At the PET-OMat-S (machine-learned potential) level, AuNi2VS4 [P-42m] shows a unit cell volume (8 atoms) of 163.8 Å³.

According to MACE-MPA-0 (machine-learned potential), Ba3HfTi2O9 [P-3m1] has a volume of the unit cell of 205.1 Å³ and a number of formula units Z of 1.